Computed values

- ZnC2O4 (P21/c), electrons: HSE06 with spin–orbit coupling absolute Seebeck coefficient S(T = 900 K) at doping level N = 1e+18 cm⁻³ -842 μV/K, absolute Seebeck coefficient S(T = 900 K) at doping level N = 1e+19 cm⁻³ -644 μV/K, absolute Seebeck coefficient S(T = 900 K) at doping level N = 1e+20 cm⁻³ -446 μV/K, absolute Seebeck coefficient S(T = 900 K) at doping level N = 1e+21 cm⁻³ -247 μV/K
- CS₂ (P4₂/mnm), under 3 GPa pressure: HSE06+BSE binding energy of the lowest zero-momentum exciton 1.289 eV, energy of the first bright exciton 2.171 eV
- Al₃In₂As₄Sb (Cm): DFT-r2SCAN atomic volume 26.1 Å³/atom
- Mn₂FeInC (manganese iron indium carbide) (P4/mmm): DFT-r2SCAN stiffness coefficient c11 241 GPa, stiffness coefficient c12 51.5 GPa, stiffness coefficient c13 77.8 GPa, stiffness coefficient c33 277 GPa, stiffness coefficient c44 70.2 GPa, stiffness coefficient c66 59.5 GPa
- LiAlBr4 (P-42c): DFT-HSE06 calculated lowest direct bandgap 5.85 eV, calculated band gap in the presence of spin-orbit coupling 5.58 eV
- SmNi₂B₂ (samarium nickel boride) (C2/c): DFT-r2SCAN (remark: metallic, and in good metals electrons carry most of the heat) B/G 2.46, longitudinal wave speed cL 5.79 km/s, vt 2.97 km/s, average speed of sound 3.33 km/s, Debye characteristic temperature 429 K, κph,min 1.2 W m⁻¹ K⁻¹
- BaCa₂As₂ (barium calcium arsenide) (P3̄m1), 600 K: r²SCAN+rVV10 phononic part of the thermal conductivity for heat flow along the crystallographic a axis 1.7 W m⁻¹ K⁻¹, κ_lat (b axis) 1.7 W m⁻¹ K⁻¹, κL along c 1.5 W m⁻¹ K⁻¹
- YbAuCd (Pnma): DFT-r2SCAN stiffness coefficient c44 36.4 GPa, stiffness coefficient c55 21.0 GPa, stiffness coefficient c66 37.5 GPa
- In₃Ga₄AlSb₈ (indium gallium aluminum antimonide) (Pm): DFT-r2SCAN volumetric mass density 5.382 g/cm^3, average nearest-neighbor distance ⟨dNN⟩ 2.694 angstrom, length of lattice vector a 7.334 angstrom, unit-cell edge length b 4.441 angstrom, lattice parameter c 15.39 angstrom, lattice parameter β (conventional cell) 90.00 degrees
- HfS₂ (hafnium sulfide) (P6₃/mmc), O_{S} center, at the defect's most favorable μ limit: r²SCAN+rVV10 with HSE06 band edges defect formation energy at the valence band maximum (q = 0) 0.58 eV
- La4Cu3Sb8 (I-42m): DFT-r2SCAN ratio of the two largest principal plasma energies (smaller/larger) 1, solar absorptance of a flat surface 47 %, visible light transmission (VLT) at 10 nm film thickness 33 %, −Re(ε)/Im(ε) at a wavelength of 633 nm 0.00, reflectivity R(λ = 633 nm) 41 %, variation of reflectance R with polarisation at 633 nm 1 points
- Fr2NaLaAt6 (Fm-3m): r²SCAN+rVV10 formation energy relative to the convex hull 26 meV atom⁻¹, volumetric mass density 6.08 g/cm^3, spin-orbit-corrected formation energy per atom -1.330 eV/atom
- Ge₃N₄ (P31c), mobile electrons: HSE06 with spin–orbit coupling absolute Seebeck coefficient S(T = 900 K) at doping level N = 1e+18 cm⁻³ -471 μV/K, absolute Seebeck coefficient S(T = 900 K) at doping level N = 1e+19 cm⁻³ -276 μV/K, absolute Seebeck coefficient S(T = 900 K) at doping level N = 1e+20 cm⁻³ -110 μV/K
- P₂Te₅ (Fdd2): DFT-r2SCAN (remark: doubtful: it relaxed to a cell whose proportions differ from the given one's by over 8%) mean electronic dielectric constant ε∞ 6.819, directionally averaged long-wavelength refractive index 2.611
- FePt4ZnGa2 (P4/mmm): DFT-r2SCAN maximum ρλ over the transport axes 36.7 ×10⁻¹⁶ Ω m²
- In0.1875Ga0.8125As0.25P0.5625Sb0.1875/In0.875Al0.125As0.1875P0.8125 on InP(001): HSE06 with spin–orbit coupling conduction band step from the first layer to the second layer -0.0756 eV, valence band step from the second layer to the first layer 0.499 eV, calculated band gap Eg of the first layer 0.984 eV, calculated band gap Eg of the second layer 1.41 eV